Within Boltzmann equation in PET-MAD, on a structure that the potential relaxed and DFT didn't, NaTaS2 [P-6m2] (temperature: 300) is found to have an off-diagonal fraction κ$_{OD}$/κ$_L$ at 300 K (phonon Boltzmann transport, MLFF) of 0.0 %, a four-phonon scattering fraction for heat-carrying phonons at 300 K (BTE, MLIP) of 17 % and a Λ at κ$_{cum}$/κ$_L$ = 0.5 (MLP-based phonon BTE, 300 K) of 60.4 nm.